Crystal, Space group, System, Functional, "r²SCAN+rVV10 κ_l,avg at T = 300 K [W/(m K)]", "Lattice thermal conductivity along the least conductive direction at 300 K (BTE, r2SCAN) [W/(m K)]", Ratio of largest to smallest principal lattice thermal conductivity at 300 K from the phonon Boltzmann equation at the r²SCAN level, Average phonon linewidth-to-frequency ratio at 300 K from the Boltzmann transport equation with r2SCAN [%], r2SCAN BTE coherent share of κ_lat at 300 K [%]
VCs₃Te₄, No. 62, temperature: 300, Boltzmann equation in r2SCAN+rVV10, 0.18, 0.16, 1.25, 7.00, 60.32
Sn₂Tl₂TeS₄, No. 15, temperature: 300, Boltzmann equation in r2SCAN+rVV10, 0.60, 0.52, 1.30, 4.08, 23.15